Computed values

We ran DFT-HSE06 on Gd$_3$AlO in Pm-3m, no. 221 and found that its HSE06 BTE mean free path Λ$_{50}$ at 50% thermal conductivity accumulation at 300 K is 26.6 nm and its relative weight of the four-phonon channel in the scattering of phonons that carry heat, from HSE06-based Boltzmann transport at 300 K is 10.9 %.